DFT results

compound, space group, system, observed, method, remark, result
MoRhP (molybdenum rhodium phosphide), "Pnma, orthorhombic", -, -, r2SCAN meta-GGA, -, resistivity at 300 K (a) 84 μΩ cm; resistivity at 300 K (b) 37 μΩ cm; resistivity at 300 K (c) 84 μΩ cm
BaYF5, P4/mmm, -, -, DFT (PBEsol), without LO-TO splitting, highest zone-center phonon 430 cm-1
Mg2MnNbN4 (magnesium manganese niobium nitride), "P2/m, monoclinic", -, -, r2SCAN meta-GGA, -, resistivity times mean free path along worst axis 46.2 ×10⁻¹⁶ Ω m²; spin polarisation of current 10 %
double perovskite Ca2ScOsO6, -, 600 K, -, r2SCAN meta-GGA, -, cubic forces at classical thermal displacements percent of harmonic 22; four phonon percent of heat carrying phonons scattering 12; tunnelling percent of conductivity 20
V6CP2, "C2/m, monoclinic", -, -, r2SCAN meta-GGA, -, interband ε2 (3 eV) 16; interband ε2 (5 eV) 11
Fm-3m Al(100) on a P4/nmm BaHCl(001) substrate, -, -, -, r²SCAN+rVV10, -, shortest distance across 2.82 Å; interface dipole 0.226 eV
monoclinic RbTaO3, "C2/m, monoclinic", "F-on-O substitution, crystallographic site 4i, (x, y, z) = (0.33, 0, 0.91)", -, r²SCAN with HSE06 band edges, further charges may be stable, zero phonon line (hole capture at charge 0) 4.37 eV; relaxation energy (hole capture at charge 0) 1.03 eV; mean phonon energy (hole capture at charge 0) 80 meV; lower bound on the Huang Rhys factor (hole capture at charge 0) 12.9; classical barrier to nonradiative capture (hole capture at charge 0) 2.73 eV; emission peak if radiative (hole capture at charge 0) 3.35 eV
Y2SiTe, P4/mmm, -, -, HSE06 hybrid DFT, -, lowest optical phonon at the zone centre (negative if imaginary) 66.10 cm⁻¹
Cu2CdGeTe2Se2, "C2, monoclinic", In-on-Cd substitution, -, r²SCAN+rVV10 with HSE06 band edges, -, transition level above valence band (+1/0) 0.78 eV; transition level below conduction band (+1/0) 0.01 eV
GdFeO3-type LaTiO3, -, "La and Ti on each other's sites, charge: 0", -, r²SCAN+U, -, energy to exchange two nearby atoms 4.20 eV
hexagonal CdSe, -, "native Se interstitial, under the most favorable growth conditions for the defect", -, r²SCAN+rVV10 with HSE06 band edges, -, formation energy with Fermi level in mid gap 1.45 eV
YNiSiN, "P4/nmm, tetragonal", -, -, r2SCAN meta-GGA, -, resistivity times mean free path along worst axis 24.8 ×10⁻¹⁶ Ω m²
CaInAs (calcium indium arsenide), "P4/nmm, tetragonal", -, -, r²SCAN+rVV10, "metallic, and in good metals electrons carry most of the heat", bulk over shear modulus 1.70; longitudinal sound speed 3.98 km/s; transverse sound speed 2.29 km/s; mean sound speed 2.54 km/s; Debye temperature 253 K; minimum lattice thermal conductivity 0.53 W/(m K)
ordered Hg0.4Zn0.6Se, "Imm2, orthorhombic", "(1 0 0)-oriented surface, slab thickness = 8.2 Å", -, DFT-LDA, -, surface ionization energy 5.76 eV
amorphous 38.9Ta2O5–34.7WO3–26.4GeO2 (mol%), -, -, -, r2SCAN meta-GGA, a learned potential made the glass, static dielectric constant 14.174
Ni14AlAs (nickel aluminum arsenide), "P4/mmm, tetragonal", -, -, r2SCAN meta-GGA, -, "electrons per atom (filled shells, As 4p) 3.7; band centre from the Fermi level (filled shells, As 4p) -5.82 eV"
ZnMn2GeO6, "R3, rhombohedral", 600 K, -, r²SCAN+U, -, frequency below which heat is carried in 100 nm grains (50%) 76 cm-1; frequency below which heat is carried in 100 nm grains (90%) 244 cm-1
CrV6Sb3O24, "R3, rhombohedral", -, -, HSE06 hybrid DFT, -, sizes of the largest moments within atomic spheres (Cr) 2.38 μB
LiNbO3-type ZnTiO3, "R3c, rhombohedral", "N-on-O substitution, under the most favorable growth conditions for the defect", -, r²SCAN with HSE06 band edges, -, formation energy with Fermi level in mid gap 2.05 eV
Ba2Pd4SbBi3, C222, -, -, AM05, -, density of states within about 0.4 eV of the Fermi level 0.512 states/eV per atom
K2Zn3O4, C2/c, -, -, r2SCAN meta-GGA, -, shear modulus 30.0 GPa; Young's modulus 77.1 GPa; Poisson ratio 0.29; density 4.31 g/cm³; hydrostatic bulk modulus 59.3 GPa; universal anisotropy index 0.30
intermetallic Fe3Ni3Pd2, "Pmmm, orthorhombic", -, -, r2SCAN meta-GGA, -, log moment slope with log volume 0.54; hydrostatic bulk modulus 186 GPa
Li2CuSiO4, "C2/c, monoclinic", -, -, r2SCAN meta-GGA, -, volume 10.2 Å³/atom
La5S7 (lanthanum sulfide), "C2/m, monoclinic", -, -, r²SCAN+rVV10, -, nearest neighbours (La–S) 2.81 Å
C2Br3N, "Cmc21, orthorhombic", under 3 GPa pressure, -, HSE06+BSE, -, binding energy of the lowest direct exciton 1.194 eV; energy of the lowest bright exciton 3.054 eV; refractive index at 589 nm with excitons 2.014
Cs2ThI6, Fm-3m, -, -, r²SCAN+rVV10, -, energy above hull 0.0 meV/atom; cohesive energy 3.49 eV/atom; density 4.91 g/cm³; formation energy with spin-orbit coupling -1.626 eV/atom
wurtzite BeO, "P63mc, hexagonal", (11-20)-plane biaxial strain: -1.5%, unstrained BeO (P63mc): band gap = 10.6 eV, TASK, -, computed smallest direct gap 10.12 eV
LaSeF, "P-6m2, hexagonal", holes, -, r²SCAN + SOC, -, highest power factor over relaxation time (300 K) 6.1 ×10¹⁰ W/(m K² s); highest power factor over relaxation time (600 K) 19 ×10¹⁰ W/(m K² s); highest power factor over relaxation time (900 K) 37 ×10¹⁰ W/(m K² s)
scheelite-type BaWO4, "I41/a, tetragonal", -, -, B3LYP, -, computed band gap 6.64 eV
SnF4, I41md, -, -, r2SCAN meta-GGA, -, static dielectric constant 8.6
ScGaO3, P63cm, -, -, r2SCAN meta-GGA, -, electron density of states mass 0.45 m_e; effective density of conduction states at 300 K 7.6e+18 per cm³; distance to the next conduction band 0.87 eV; hole mass 2.8 m_e; hole density of states mass 8.8 m_e; effective density of valence states at 300 K 6.6e+20 per cm³
Fr3TcO4, Pmn21, -, -, r²SCAN+rVV10, -, nearest neighbours (Tc–O) 1.83 Å; nearest neighbours (Fr–O) 2.90 Å